At the r²SCAN+rVV10 with HSE06 band edges level, NaBr (100) (Fm-3m)/Se (10-10) (P3_121) shows a valence band offset Ev(NaBr) − Ev(Se) of -1.49 eV and a conduction band offset Ec(NaBr) − Ec(Se) of 2.28 eV. At the r²SCAN+rVV10 level, CdGeAs2 (110) (I-42d)/CdS (110) (F-43m) (remark: not checked against measurements) shows a valence band offset Ev(CdGeAs2) − Ev(CdS) of 1.18 eV and a conduction band offset Ec(CdGeAs2) − Ec(CdS) of -0.21 eV. At the r²SCAN+rVV10 with HSE06 band edges level, GeO2 (101) (P4_2/mnm)/Bi2Te3 (0001) (R-3m) shows a valence band offset Ev(GeO2) − Ev(Bi2Te3) of -3.07 eV. At the r²SCAN+rVV10 with HSE06 band edges level, R-3 CaSnO3(01-12) on F-43m GaP(110) shows a valence band offset Ev(CaSnO3) − Ev(GaP) of -2.95 eV and a conduction band offset Ec(CaSnO3) − Ec(GaP) of -0.360 eV. At the r²SCAN+rVV10 with HSE06 band edges level, Sb2S3 (100) (Pnma)/CaF2 (110) (Fm-3m) shows a valence band offset Ev(Sb2S3) − Ev(CaF2) of 3.65 eV and a conduction band offset Ec(Sb2S3) − Ec(CaF2) of -4.06 eV. According to r²SCAN+rVV10 with HSE06 band edges, BaZrO3 (100) (Pm-3m)/MgO (100) (Fm-3m) has a valence band offset Ev(BaZrO3) − Ev(MgO) of -0.262 eV and a conduction band offset Ec(BaZrO3) − Ec(MgO) of -2.28 eV. At the r²SCAN+rVV10 with HSE06 band edges level, LaAlO3 (11-20) (R-3c)/AlSb (110) (F-43m) shows a valence band offset Ev(LaAlO3) − Ev(AlSb) of -3.73 eV and a conduction band offset Ec(LaAlO3) − Ec(AlSb) of -0.04 eV. At the r²SCAN+rVV10 with HSE06 band edges level, Sr3V2O8 (0001) (R-3m)/AlInN2 (010) (Pmc2_1) [wurtzite (10-10)] shows a valence band offset Ev(Sr3V2O8) − Ev(AlInN2) of -2.53 eV and a conduction band offset Ec(Sr3V2O8) − Ec(AlInN2) of 0.186 eV. At the r²SCAN+rVV10 with HSE06 band edges level, LaAlO3 (110) (Pm-3m)/InGaSb2 (100) (P-4m2) [zincblende (110)] shows a valence band offset Ev(LaAlO3) − Ev(InGaSb2) of -3.33 eV and a conduction band offset Ec(LaAlO3) − Ec(InGaSb2) of 1.43 eV. According to r²SCAN+rVV10 with HSE06 band edges, InSe (0001) (R3m)/Ag2BaSnS4 (010) (I222) has a valence band offset Ev(InSe) − Ev(Ag2BaSnS4) of -0.431 eV and a conduction band offset Ec(InSe) − Ec(Ag2BaSnS4) of -0.627 eV. At the r²SCAN+rVV10 with HSE06 band edges level, BaAgSb (0001) (P6_3/mmc)/GaSb (111)B (F-43m), fit 3 shows a valence band offset Ev(BaAgSb) − Ev(GaSb) of 0.183 eV and a conduction band offset Ec(BaAgSb) − Ec(GaSb) of -0.0763 eV. At the DFT-HSE06 level, PbS (111) (Fm-3m)/CdS (0001)A (P6_3mc) (remark: this method missed its lab check) shows a valence band offset Ev(PbS) − Ev(CdS) of 1.76 eV and a conduction band offset Ec(PbS) − Ec(CdS) of 0.01 eV. At the r²SCAN+rVV10 with HSE06 band edges level, RbLaS2 (0001) (R-3m)/MnTiO3 (0001) (R-3) shows a valence band offset Ev(RbLaS2) − Ev(MnTiO3) of -0.108 eV and a conduction band offset Ec(RbLaS2) − Ec(MnTiO3) of -0.0359 eV. According to r²SCAN+rVV10 with HSE06 band edges, LiCl (100) (Fm-3m)/Li2S (111) (Fm-3m) has a valence band offset Ev(LiCl) − Ev(Li2S) of -2.21 eV and a conduction band offset Ec(LiCl) − Ec(Li2S) of 1.36 eV. At the r²SCAN+rVV10 with HSE06 band edges level, CaSnO3 (0001) (R-3)/K2HgO2 (001) (I4/mmm) shows a valence band offset Ev(CaSnO3) − Ev(K2HgO2) of -0.402 eV and a conduction band offset Ec(CaSnO3) − Ec(K2HgO2) of 1.11 eV. According to r²SCAN+rVV10, P-4m2 InGaP2(100) [zincblende (110)] on P-4m2 AlInP2(112) [zincblende (110)], fit 4 (remark: not checked against measurements) has a valence band offset Ev(InGaP2) − Ev(AlInP2) of 0.27 eV and a conduction band offset Ec(InGaP2) − Ec(AlInP2) of -0.15 eV.